DFT results

CuCrSnTe4 [Imma]
functional: r²SCAN+rVV10
Sn 5p orbital occupancy per atom: 2.3
Te 5s orbital occupancy per atom: 1.8
band center ε_5s − EF of occupied Te states: -11.29 eV
Te 5p orbital occupancy per atom: 4.4
band center ε_5p − EF of occupied Te states: -2.79 eV

SnGeSe4 [P-42c]
functional: r²SCAN+rVV10
Se 4p orbital occupancy per atom: 4.4
occupied Se 4p band center relative to the valence band maximum: -2.23 eV

Ba5As2OS [Cmc21]
functional: r²SCAN+rVV10
Ba 5p orbital occupancy per atom: 5.9
occupied Ba 5p band center relative to the valence band maximum: -13.33 eV
As 4s orbital occupancy per atom: 1.8
occupied As 4s band center relative to the valence band maximum: -8.98 eV
As 4p orbital occupancy per atom: 4.9
occupied As 4p band center relative to the valence band maximum: -1.00 eV

LaYSb2O8 [I-4]
functional: r2SCAN
La 5d orbital occupancy per atom: 1.1
occupied La 5d band center relative to the valence band maximum: -2.45 eV
La 4f orbital occupancy per atom: 0.2
occupied La 4f band center relative to the valence band maximum: -1.48 eV
Y 4d orbital occupancy per atom: 1.1
occupied Y 4d band center relative to the valence band maximum: -2.43 eV

Sc7Bi [Fm-3m]
functional: r2SCAN
Sc 3d orbital occupancy per atom: 1.9
band center ε_3d − EF of occupied Sc states: -0.93 eV
Bi 6s orbital occupancy per atom: 1.7
band center ε_6s − EF of occupied Bi states: -11.54 eV
Bi 6p orbital occupancy per atom: 3.9
band center ε_6p − EF of occupied Bi states: -3.37 eV

IrCu2Zn [I-4m2]
functional: r2SCAN
Ir 5d orbital occupancy per atom: 8.5
band center ε_5d − EF of occupied Ir states: -2.38 eV
Cu 3d orbital occupancy per atom: 9.8
band center ε_3d − EF of occupied Cu states: -2.89 eV
Zn 3d orbital occupancy per atom: 10
band center ε_3d − EF of occupied Zn states: -7.25 eV

Zr4AlAs [P4/mcc]
functional: r2SCAN
Zr 4d orbital occupancy per atom: 3.1
band center ε_4d − EF of occupied Zr states: -1.37 eV
Al 3p orbital occupancy per atom: 2.4
band center ε_3p − EF of occupied Al states: -2.02 eV
As 4s orbital occupancy per atom: 1.5
band center ε_4s − EF of occupied As states: -11.92 eV

NaFeO2 [Pna21]
functional: r²SCAN+U
Fe 3d orbital occupancy per atom: 5.7
occupied Fe 3d band center relative to the valence band maximum: -4.59 eV
O 2p orbital occupancy per atom: 5.2
occupied O 2p band center relative to the valence band maximum: -2.05 eV

YbMgNiH4 [P213]
functional: r2SCAN
H 1s orbital occupancy per atom: 1.3
occupied H 1s band center relative to the valence band maximum: -6.34 eV

Ba2PuSbO6 [C2/m]
functional: r²SCAN+U
Ba 5p orbital occupancy per atom: 5.9
occupied Ba 5p band center relative to the valence band maximum: -13.10 eV
Pu 6d orbital occupancy per atom: 1.3
occupied Pu 6d band center relative to the valence band maximum: -4.52 eV
Pu 5f orbital occupancy per atom: 5.3
occupied Pu 5f band center relative to the valence band maximum: -0.43 eV

Pd2Pt7GaSb2 [Cmmm]
functional: r2SCAN
Ga 4p orbital occupancy per atom: 2.1
band center ε_4p − EF of occupied Ga states: -5.09 eV
Sb 5s orbital occupancy per atom: 1.7
band center ε_5s − EF of occupied Sb states: -9.58 eV
Sb 5p orbital occupancy per atom: 3.1
band center ε_5p − EF of occupied Sb states: -4.53 eV

NbAs [Cmcm]
functional: r2SCAN
Nb 4d orbital occupancy per atom: 4.3
band center ε_4d − EF of occupied Nb states: -3.00 eV
As 4s orbital occupancy per atom: 1.5
band center ε_4s − EF of occupied As states: -12.16 eV
As 4p orbital occupancy per atom: 3.5
band center ε_4p − EF of occupied As states: -4.41 eV